Calculated properties

CsNpS2 in P63/mmc was studied in r2SCAN+rVV10, where its E_f equals -1.93 eV atom⁻¹. Within r2SCAN, Fe2NRuZn in P4/mmm is found to have an avg. Bader charge (Fe) of 0.63 e, an avg. Bader charge (Ru) of -0.01 e, an avg. Bader charge (Zn) of 0.16 e and an avg. Bader charge (N) of -1.41 e. Within r2SCAN+U+rVV10, Br9K3Mn2Tl in P-3m1 is found to have a dNN(Mn–Br) of 2.60 angstrom, a dNN(Tl–Br) of 2.90 angstrom and a dNN(K–Br) of 3.57 angstrom. As5Pd6Th3 in Pmmn was studied in r2SCAN, where its volume per atom equals 19.3 A^3/atom. Within r2SCAN, CFe2HfSi in Cmcm is found to have a modulus of the Fe atomic spin moment with SO coupling of 1.73 μ_B. Within SCAN, HfSnSe2Te2 in Pm (-1% biaxial strain in the (001) plane) is found to have a density of states N(E) averaged over approximately EF ± 0.4 eV of 0.261 states/eV per atom. Au3Cu2Pt in C2/m was studied in r2SCAN, where its reflectance (λ = 450 nm) equals 54 %, its reflectance (λ = 550 nm) equals 60 %, its reflectance (λ = 633 nm) equals 65 % and its reflectance (λ = 650 nm) equals 66 %. Within r2SCAN, MgCu2-type SrAl2 in Fd-3m is found to have an imaginary part of the interband dielectric function at 0.5 eV of 82, an imaginary part of the interband dielectric function at 0.75 eV of 39, an imaginary part of the interband dielectric function at 1 eV of 28, an imaginary part of the interband dielectric function at 1.25 eV of 16, an imaginary part of the interband dielectric function at 1.5 eV of 27 and an imaginary part of the interband dielectric function at 2 eV of 15. Br8CsGe2Mn in P-1 was studied in r2SCAN+U+rVV10, where its me* (DOS) equals 2.8 m_0, its 300 K effective density of conduction-band states NC equals 1.2e+20 cm⁻³, its ΔE to next CB (same spin) equals 2.95 eV, its absolute energy difference between the majority- and minority-spin conduction band edges equals 2.61 eV, its effective mass of holes equals 2.5 m_0 and its DOS effective mass m*_DOS (holes) equals 2.3 m_0. Within r2SCAN, AgZnGaAl2 in P21/m is found to have a reflectance (λ = 450 nm) of 83 %, a reflectance (λ = 550 nm) of 81 %, a reflectance (λ = 633 nm) of 82 % and a reflectance (λ = 650 nm) of 82 %. Ag6BaZn6 in Immm was studied in r2SCAN, where its number of 5p electrons per barium atom in filled states equals 6.0, its normalized first moment of the occupied Ba 5p projected density of states about EF equals -13.45 eV, its number of 4d electrons per silver atom in filled states equals 9.9, its normalized first moment of the occupied Ag 4d projected density of states about EF equals -5.05 eV, its number of 3d electrons per zinc atom in filled states equals 10 and its normalized first moment of the occupied Zn 3d projected density of states about EF equals -7.62 eV. AgGaTe2 in P3m1 was studied in HSE12s, where its calculated band-gap energy equals 0.00 eV. Measurements on AgGaTe2 (chalcopyrite, I-42d) find a band gap of 1.32 eV (298 K, direct). Within r2SCAN+U, CaO4V2 in C2221 is found to have an average on-site force constant of Ca of 160 N/m, an average on-site force constant of V of 286 N/m and an average on-site force constant of O of 195 N/m. CoFeNiO4 in Imma was studied in HSE06, where its calculated band-gap energy equals 2.49 eV. Within r2SCAN, with independent particles, pyrite-type nickel diselenide in Pa-3 (gap: own, wavelength: 365, period: 100, width: 30, height: 150) is found to have a 365 nm refractive index (RI) of the film of 2.77 and an imaginary refractive index k of the film at 365 nm of 1.95. Within LDA, PSSc4SeTe in P2/m (remark: doubtful: it includes the strain energy of another functional's geometry) is found to have an E_f of -1.75 eV atom⁻¹. AlPdY2 in P4/mmm was studied in r2SCAN, where its imaginary part of the interband dielectric function at 3 eV equals 12 and its imaginary part of the interband dielectric function at 5 eV equals 8.3. Within r2SCAN+rVV10, F7KO4Re2 in P2/c is found to have a calculated electronic band gap of a single layer of 3.82 eV, a calculated minimum direct band gap of the monolayer of 3.83 eV and a calculated monolayer bandgap with SOC of 3.74 eV. Within HSE06, AuCs5O2Se in P4/mmm is found to have a reflectivity R(λ = 589 nm) of 9.966 %, an optical constant n at 589 nm of 1.923, an extinction coefficient at 589 nm of 0.000, an optical constant n at 193 nm of 1.540 and an extinction coefficient at 193 nm of 0.540. Ni4AgSn2Sb in I4/mmm was studied in HSE06 (remark: doubtful: the k-mesh, or the interpolation on it, may be too coarse), where its density of states N(E) averaged over approximately EF ± 0.2 eV equals 0.415 states/eV per atom. CrIrTi2 in P4/mmm was studied in r2SCAN, where its modulus of the Ti atomic spin moment with SO coupling equals 0.36 μ_B, its modulus of the Cr atomic spin moment with SO coupling equals 1.62 μ_B and its spin contribution to the total magnetic moment with SOC equals 0.87 μB per formula unit. Within r2SCAN, As7Ge4InRb2 in Cm is found to have an E_f of -0.17 eV atom⁻¹. Within r2SCAN, AlGa3Sr4 in Pmm2 is found to have a volume per atom of 31.8 A^3/atom. Ag4GeSn3Sr2 in P-4m2 was studied in r2SCAN, where its imaginary part of the interband dielectric function at 0.5 eV equals 67, its imaginary part of the interband dielectric function at 0.75 eV equals 44, its imaginary part of the interband dielectric function at 1 eV equals 28, its imaginary part of the interband dielectric function at 1.25 eV equals 18, its imaginary part of the interband dielectric function at 1.5 eV equals 10 and its imaginary part of the interband dielectric function at 2 eV equals 6.2.